Calculated properties

[PET-OMAD-S (machine-learned potential)] Ti3WSi4 (Pmmm): unit-cell volume (8 atoms) = 114.1 Å³
[HSE] Cd2HgS5TeZn3 (#1): volume of the unit cell (12 atoms) = 288.0 Å³, volume per atom = 24.00 Å³
[r²SCAN] B2Co2La3N3 (#139): cell volume V (20 atoms) = 278.4 Å³, volume per atom = 13.92 Å³
[r2SCAN+rVV10] AlCa3Sb4Sc (#62): unit cell volume = 1028 Å³, number of formula units Z = 4
[r²SCAN] CLa4O2S (#10): unit-cell volume (Z = 1) = 160.9 Å³, volume per atom = 20.11 Å³
[r²SCAN] AuMg (#141): volume of the unit cell = 420.0 Å³, number of atoms in the cell = 24
[r²SCAN] RhSc2 (#139): unit cell volume = 116.2 Å³, number of formula units Z = 2
[r2SCAN+rVV10] BiSe4Tl2Y (#10): conventional cell volume = 232.7 Å³, number of atoms in the cell = 8
[MACE-MPA-0+D3(BJ) (machine-learned potential)] HfO6SnSr2 (#83): cell volume V (10 atoms) = 135.6 Å³, volume per atom = 13.56 Å³
[GGA-PBEsol] AuNiPd4Sn2 (#47): unit cell volume (8 atoms) = 124.4 Å³
[MACE-MPA-0+D3(BJ) (machine-learned potential)] CsLi2Sb (#166): unit-cell volume (hexagonal axes) = 366.9 Å³, number of formula units Z = 3
[optB86b-vdW] BiHgP (#156): cell volume V (Z = 1) = 78.99 Å³, volume per atom = 26.33 Å³
[r²SCAN] Al3FeNb2 (#63): volume of the conventional unit cell (Z = 4) = 363.4 Å³, volume per atom = 15.14 Å³
[r²SCAN] HfN10Nb5Sc3Zn (#20): conventional cell volume = 860.8 Å³, number of formula units Z = 4, volume per atom = 10.76 Å³
[PET-OMat-S (machine-learned potential)] GeSi3O8 (C2/m): unit cell volume (24 atoms) = 202.8 Å³
[r²SCAN] C2TiW (#194): cell volume V = 80.88 Å³, number of atoms in the cell = 8
[SCAN] As2Mg3 (#224): unit cell volume = 231.9 Å³, number of atoms in the cell = 10
[EAM (force field)] CoFe2Ni (#166): volume of the conventional unit cell (hexagonal axes, Z = 3) = 135.2 Å³, volume per atom = 11.26 Å³
[r²SCAN] Ga3Ir2Mg2 (#12): unit cell volume (14 atoms) = 236.2 Å³
[r2SCAN+rVV10] TlInAl2Te4 (I422): unit cell volume = 490.2 Å³, number of atoms in the cell = 16, volume per atom = 30.64 Å³
[rigid-ion Morse (force field)] layered CrLiO2 (remark: not the ground state): unit cell volume (hexagonal axes, 12 atoms) = 105.5 Å³
[r2SCAN+U] CrO4Ti (#65): conventional cell volume = 120.7 Å³, number of atoms in the cell = 12, volume per atom = 10.06 Å³
[GGA-PBEsol] SrCd2S3 (Cmmm): unit cell volume = 301.5 Å³, number of atoms in the cell = 12
[r2SCANh] Ba3NiO4 (#148): cell volume V (hexagonal axes) = 884.2 Å³, number of formula units Z = 6, volume per atom = 18.42 Å³
[GGA-PBE] Al6Ga7U4 (#229): volume of the unit cell (Z = 2) = 649.1 Å³, volume per atom = 19.09 Å³
[LDA] LaNi5 (#191): unit cell volume (6 atoms) = 79.26 Å³
[r²SCAN] K2O9Ti4 (#12): volume of the conventional unit cell = 797.5 Å³, number of formula units Z = 4
[r2SCAN+rVV10] Cu3Au-type InPt3: unit-cell volume (4 atoms) = 64.37 Å³
[HSE] B3CHf2 (#44): cell volume = 114.6 Å³, number of formula units Z = 2
[rigid-ion Morse (force field)] MgO8Sc4Zn (#216): unit cell volume = 667.8 Å³, number of formula units Z = 4
[r²SCAN] Mg4MnN6Nb (#5): unit-cell volume = 238.6 Å³, number of formula units Z = 2
[WC] LaCu4In (F-43m): volume of the conventional unit cell (24 atoms) = 388.4 Å³, volume per atom = 16.18 Å³